Calculated properties

r²SCAN with HSE06 band edges gives interstitial Ge in Bi4Ge3O12 (I-43d) (in the growth that favours it most) a formation energy at the VBM for charge state -2 of 10.90 eV, a formation energy at the VBM for charge state -3 of 14.92 eV and a formation energy at the VBM for charge state -4 of 19.19 eV.
r²SCAN with HSE06 band edges gives Na_Ca in triclinic Ca4P6O19 (P-1, #2) (2i, frac. coords. 0.19 0.01 0.63, growth conditions minimizing the defect's E_form) (remark: further charges may be stable) a formation energy at the VBM for charge state 0 of 1.05 eV and a formation energy at the VBM for charge state -1 of 3.03 eV.
r²SCAN with HSE06 band edges gives Li_Sr in monoclinic SrCuInS3 (P21/m, #11) (Δμ at the growth limit of lowest defect ΔHf) (remark: further charges may be stable) a formation energy at the VBM for charge state -1 of 0.94 eV.
r²SCAN+rVV10 with HSE06 band edges gives Sb on Te's site in InTe (R3m) (site 3a at 0 0 0.49, in the growth that favours it most) a formation energy at the VBM for charge state 0 of 0.77 eV and a formation energy at the VBM for charge state -1 of 0.80 eV.
r²SCAN with HSE06 band edges gives Cl_i in B-tantala (Δμ at the growth limit of lowest defect ΔHf) (remark: further charges may be stable) a formation energy at the VBM for charge state +1 of 2.16 eV, a formation energy at the VBM for charge state 0 of 5.43 eV and a formation energy at the VBM for charge state -1 of 7.60 eV.
r²SCAN with HSE06 band edges gives Be vacancy in Cd3BeS4 (I-42m) (in the growth that favours it most) (remark: further charges may be stable) a formation energy at the VBM for charge state +4 of 1.28 eV, a formation energy at the VBM for charge state +3 of 1.17 eV, a formation energy at the VBM for charge state +2 of 1.07 eV, a formation energy at the VBM for charge state 0 of 2.29 eV, a formation energy at the VBM for charge state -1 of 3.34 eV and a formation energy at the VBM for charge state -2 of 4.67 eV.
r²SCAN+rVV10 with HSE06 band edges gives Al_Zn in monoclinic HgZn2Te3 (Cc, #9) (lattice site 4a (0.0 0.42 0.0), growth environment most favourable for its incorporation) a formation energy at the VBM for charge state +1 of -0.47 eV and a formation energy at the VBM for charge state 0 of 0.96 eV.
r²SCAN+rVV10 with HSE06 band edges gives H_i in I-copper tungsten sulfide (I-42m, #121) (Δμ at the growth limit of lowest defect ΔHf) a formation energy at the VBM for charge state +1 of 0.60 eV, a formation energy at the VBM for charge state 0 of 1.87 eV and a formation energy at the VBM for charge state -1 of 3.92 eV.
r²SCAN with HSE06 band edges predicts that Li_Be in orthorhombic MgBeO2 (Pna21, #33) (Δμ at the growth limit of lowest defect ΔHf) (remark: further charges may be stable) has a formation energy at the VBM for charge state +1 of 1.38 eV, a formation energy at the VBM for charge state 0 of 1.26 eV and a formation energy at the VBM for charge state -1 of 3.31 eV.
r²SCAN with HSE06 band edges predicts that Si_i in cubic magnesium silicide (Δμ at the growth limit of lowest defect ΔHf) (remark: further charges may be stable) has a formation energy at the VBM for charge state +2 of 1.70 eV, a formation energy at the VBM for charge state +1 of 2.11 eV and a formation energy at the VBM for charge state 0 of 2.67 eV.
r²SCAN with HSE06 band edges gives O_N in monoclinic Ca3AlN3 (P21/c, #14) (4e site at (0.34, 0.07, 0.68), most favorable growth conditions for the defect) a formation energy at the VBM for charge state +1 of -1.13 eV.
r²SCAN+rVV10 with HSE06 band edges predicts that Ge vacancy in β-GeS2 (P21/c) (site 4e at 0.34 0.5 0.7, in the growth that favours it most) (remark: further charges may be stable) has a formation energy at the VBM for charge state -4 of 13.85 eV.
r²SCAN+rVV10 with HSE06 band edges predicts that Cu_Al in orthorhombic CuHg2AlTe4 (Pmn21, #31) (Δμ at the growth limit of lowest defect ΔHf) has a formation energy at the VBM for charge state 0 of 0.80 eV, a formation energy at the VBM for charge state -1 of 0.90 eV and a formation energy at the VBM for charge state -2 of 1.24 eV.
r²SCAN with HSE06 band edges predicts that V_O in monoclinic barium orthotitanate (4e site at (0.33, 0.24, 0.81), most favorable growth conditions for the defect) (remark: further charges may be stable) has a formation energy at the VBM for charge state +2 of -6.71 eV, a formation energy at the VBM for charge state +1 of -3.27 eV, a formation energy at the VBM for charge state 0 of 0.65 eV and a formation energy at the VBM for charge state -1 of 5.95 eV.
r²SCAN with HSE06 band edges gives C_O in 2H-copper indium oxide (Δμ at the growth limit of lowest defect ΔHf) a formation energy at the VBM for charge state 0 of 6.53 eV, a formation energy at the VBM for charge state -1 of 7.81 eV and a formation energy at the VBM for charge state -2 of 9.83 eV.
r²SCAN+rVV10 with HSE06 band edges gives Sb_i in orthorhombic Na2AuSb (Cmcm, #63) (Δμ at the growth limit of lowest defect ΔHf) a formation energy at the VBM for charge state +3 of 1.97 eV, a formation energy at the VBM for charge state +2 of 1.69 eV, a formation energy at the VBM for charge state +1 of 1.66 eV, a formation energy at the VBM for charge state 0 of 2.27 eV and a formation energy at the VBM for charge state -1 of 3.03 eV.
r²SCAN with HSE06 band edges predicts that Na_Li in tetragonal NaLi3SiO4 (I41/a, #88) (16f site at (0.03, 0.09, 0.56), most favorable growth conditions for the defect) has a formation energy at the VBM for charge state +1 of -0.73 eV and a formation energy at the VBM for charge state 0 of 0.37 eV.
r²SCAN with HSE06 band edges gives interstitial B in wurtzite BP (P63mc) (in the growth that favours it most) a formation energy at the VBM for charge state +2 of 5.94 eV, a formation energy at the VBM for charge state +1 of 5.20 eV and a formation energy at the VBM for charge state -1 of 7.85 eV.
r²SCAN with HSE06 band edges gives Mg on Na's site in KNaS (Pnma) (in the growth that favours it most) a formation energy at the VBM for charge state +1 of -2.33 eV and a formation energy at the VBM for charge state 0 of 1.21 eV.
r²SCAN with HSE06 band edges predicts that C on N's site in Li3BN2 (P21/c) (site 4e at 0.07 0.56 0.78, in the growth that favours it most) has a formation energy at the VBM for charge state 0 of 2.09 eV and a formation energy at the VBM for charge state -1 of 3.90 eV.
r²SCAN+rVV10 with HSE06 band edges gives H_i in orthorhombic CaAg2SiSe4 (I222, #23) (Δμ at the growth limit of lowest defect ΔHf) a formation energy at the VBM for charge state 0 of 1.07 eV and a formation energy at the VBM for charge state -1 of 1.09 eV.
r²SCAN with HSE06 band edges gives interstitial H in Sr7GeN6 (Pbcn) (in equilibrium with the phases into which the crystal would decompose) a formation energy at the VBM for charge state +1 of -1.21 eV and a formation energy at the VBM for charge state -1 of 2.85 eV.
r²SCAN with HSE06 band edges gives Ag_Mg in tetragonal Ag2MgGeO4 (I-4, #82) (chemical potential limit: equilibrium with host decomposition phases) a formation energy at the VBM for charge state -1 of 2.33 eV.
r²SCAN with HSE06 band edges predicts that V_O in rhombohedral Ba3In4O9 (R32, #155) (9d (0.46, 0, 0), at the defect's most favourable chemical potentials) (remark: further charges may be stable; The perfect crystal gains by a distortion that a defect or a carrier set off in another calculation, so it is probably unstable at 0 K, and these numbers are for the undistorted form) has a formation energy at the VBM for charge state +2 of -3.92 eV, a formation energy at the VBM for charge state +1 of -1.27 eV and a formation energy at the VBM for charge state 0 of 1.42 eV.